crystal, symmetry, case, theory, ρ_calc [g/cc], mean NN distance [Å], minimum first-shell coordination distance d_min of H [Å], distance from H to its farthest first-shell neighbor [Å], dilatation ΔV/V [%]
monoclinic CsHTe, P2_1/m, at 1 GPa, PBEsol, 4.712, 2.116, 1.683, 1.683, -17.41